V3Sn3Cr2Li4O16 (P1) / r2SCAN+U / energy above the convex hull 72 meV atom⁻¹ / mass density 4.98 g/cm3 / heat of formation with spin-orbit effects included -2.230 eV/atom
In2PoS2 (I41md) / r2SCAN+rVV10 / energy above the convex hull 24 meV atom⁻¹ / energy of cohesion 3.36 eV/atom / mass density 5.35 g/cm3 / heat of formation with spin-orbit effects included -0.559 eV/atom
RbSi2BO6 (P212121) / r2SCAN / energy above the convex hull 0.0 meV atom⁻¹ / energy of cohesion 6.18 eV/atom / mass density 3.23 g/cm3
BaZn2B2O6 (P212121) / r2SCAN / energy above the convex hull 5 meV atom⁻¹ / energy of cohesion 5.56 eV/atom / mass density 4.61 g/cm3
PaCrGe2O8 (I-4m2) / r2SCAN+U / energy above the convex hull 216 meV atom⁻¹ / mass density 6.34 g/cm3 / heat of formation with spin-orbit effects included -2.403 eV/atom
MnKRb2Cl6 (P21/c) / r2SCAN+U+rVV10 / energy above the convex hull 34 meV atom⁻¹ / mass density 2.73 g/cm3
Rb5H3Cl2 (C2/m) / r2SCAN+rVV10 / energy above the convex hull 21 meV atom⁻¹ / energy of cohesion 2.44 eV/atom / mass density 2.79 g/cm3
LiAc(CN2)2 (P21/m) / r2SCAN / energy above the convex hull 0.0 meV atom⁻¹ / energy of cohesion 5.82 eV/atom / mass density 4.78 g/cm3 / heat of formation with spin-orbit effects included -0.885 eV/atom